Calculated properties

At the GFN1-xTB (tight binding) level, ST12 Si shows a cell volume of 242.6 Å³ and a number of atoms in the cell of 12.
At the PBEsol level, Gd3SbO7 [Cmcm] shows a cell volume of 596.3 Å³ and a number of atoms in the cell of 44.
At the r²SCAN level, Ta5Ge [P2/m] shows a cell volume (Z = 1) of 104.8 Å³.
According to r²SCAN+rVV10, Nb2AlC MAX phase [P63/mmc] has a cell volume of 115.8 Å³, a number of formula units Z of 2 and a volume per atom of 14.47 Å³.